Simulation summary

formula & space group & system & functional & remark & result \\
\hline
CoSi(110) [P2_13] on top of Cu2ZnGeS4(110) [I-42m] & - & - & r²SCAN+rVV10 & - & smallest cross-interface atomic separation 2.22 Å; interfacial dipole -0.09 eV \\
calcium palladium phosphide (Ca$_{5}$Pd$_{6}$P$_{6}$) & Pmma & - & DFT-r2SCAN & - & shear modulus 43.5 GPa; E 114 GPa; lateral contraction ratio ν 0.31; density ρ 5.32 g/cc; bulk modulus B 92.7 GPa; Ranganathan–Ostoja-Starzewski anisotropy index 0.33 \\
C$_{2}$Sn$_{2}$Ta$_{3}$Ti(11-20) & P3m1 & film thickness 6.4 Å & DFT-PBEsol & - & density of states within about 0.2 eV of the Fermi energy 0.546 states/eV per atom \\
SrGa2Br8 & C2/m & - & DFT-HSE06 & - & calculated energy band gap 4.30 eV \\
C$_{10}$H$_{34}$N$_{4}$Rb$_{2}$O$_{22}$P$_{4}$ & P-1 & - & DFT-PBEsol & doubtful & electron band mass 7.64 m_e \\
CdCl2 on ZrNBr & - & - & r²SCAN+rVV10 with HSE06 band edges & this method failed a lab check: barrier for holes & valence-band offset (ZrNBr minus CdCl$_{2}$) 1.94 eV \\
lanthanum gold germanide (La$_{4}$AuGe) & Pnma & - & DFT-r2SCAN & - & net spin moment with SOC 1.15 μB per formula unit \\
Cu2MnAlSe4 & I-4 & at 300 K & DFT-r2SCAN & - & frequency ω at which the normalized cumulative κ$_{L}$ reaches 50% 35 cm^-1; frequency ω at which the normalized cumulative κ$_{L}$ reaches 90% 79 cm^-1 \\
calcium yttrium magnesium oxide (CaY$_{2}$MgO) & P4/mmm & - & DFT-r2SCAN & - & absorptive part of the interband relative permittivity at 3 eV 7.1; absorptive part of the interband relative permittivity at 5 eV 2.8 \\
lithium niobium oxide (LiNbO$_{2}$) & R3m & - & DFT-r2SCAN & - & dominant Raman mode frequency 448 cm^-1; area fraction of the most intense Raman line in per cent 64; Raman scattering efficiency of the most intense mode 1400 ×10⁻⁹ per cm per sr; total Raman scattering efficiency 2200 ×10⁻⁹ per cm per sr; Tr(ε$_{∞}$)/3 8.16 \\
Ti2TaRh & P4/mmm & - & DFT-r2SCAN & - & first-neighbor distance r(Ti–Rh) 2.69 Å; first-neighbor distance r(Ti–Ta) 2.82 Å \\
4H-SiC(0001) with a NiGa overlayer & - & - & r²SCAN with HSE06 band edges & this method failed its lab check & Schottky barrier height for electrons 1.48 eV; Schottky barrier height for holes 1.65 eV \\
V12Cu3Ni & I4/mmm & - & DFT (LDA) & - & density of states within about 0.4 eV of the Fermi energy 1.092 states/eV per atom \\
ZrAuIn intermetallic & P6$_{3}$mc & - & DFT-HSE06 & without LO-TO splitting & top zone-centre optical mode 186 cm^-1 \\
UPt$_{4}$Cu intermetallic & F-43m & - & DFT-PBEsol & - & bulk modulus 227 GPa \\
HfO$_{8}$P$_{2}$Rb$_{2}$ & P-3 & - & DFT-r2SCAN & - & V/N 17.1 Å³/atom \\
CaO$_{8}$Si$_{3}$Zn & P-1 & electron transport & r²SCAN+SOC & - & max. power factor/τ (T = 300 K) 2.9 ×10¹⁰ W/(m K² s); max. power factor/τ (T = 600 K) 8.1 ×10¹⁰ W/(m K² s); max. power factor/τ (T = 900 K) 15 ×10¹⁰ W/(m K² s) \\
scandium tin antimonide (Sc$_{8}$SnSb$_{5}$) & I-4 & - & r²SCAN+rVV10+SOC & - & density of states within about 0.4 eV of the Fermi energy 0.921 states/eV per atom \\
BrCaClCs$_{2}$I$_{2}$ & Immm & - & r²SCAN+D3(BJ) & doubtful & orientationally averaged effective hole mass (harmonic average) 1.399 m_e \\
nickel antimonide (Ni$_{4}$Sb) & I4/m & - & DFT-r2SCAN & - & D(E$_{F}$) 0.79 per eV per atom \\
calcium niobium fluoride (CaNb$_{2}$F$_{12}$) & C2 & - & r²SCAN+rVV10 and r²SCAN & signs depend on the cell's orientation & piezoelectric strain constant d14 11.3 pC/N; piezoelectric strain constant d16 9.2 pC/N; piezoelectric strain constant d21 4.9 pC/N; piezoelectric strain constant d22 -4.8 pC/N; piezoelectric strain constant d23 -0.5 pC/N; piezoelectric strain constant d25 -9.2 pC/N \\
strontium niobium oxide (SrNb$_{2}$O$_{4}$) & Pbcm & V$_{\mathrm{O}}$ defect, 4d site at (0.49, 0.65, 0.25), at the chemical potential limit giving the lowest defect formation energy & r²SCAN with HSE06 band edges & - & formation energy with the Fermi level at midgap 1.12 eV \\
yttrium platinum oxide (Y$_{2}$Pt$_{2}$O$_{7}$) & Fd-3m & gap: HSE06, wavelength: 275, thickness: 500 & r²SCAN with independent particles and HSE06's gap, where absorption reaches 1 per μm & by direct transitions alone, 0.58 eV above the indirect gap & E(α = 1 μm⁻¹) 3.77 eV \\
SrBi2B4O10 & P-1 & electrons & HSE06+SOC & The electrons are so heavy that they may hop rather than move in bands, which the calculation assumes & max. power factor/τ (T = 300 K) 4.0 ×10¹⁰ W/(m K² s); max. power factor/τ (T = 600 K) 3.2 ×10¹⁰ W/(m K² s); max. power factor/τ (T = 900 K) 3.0 ×10¹⁰ W/(m K² s) \\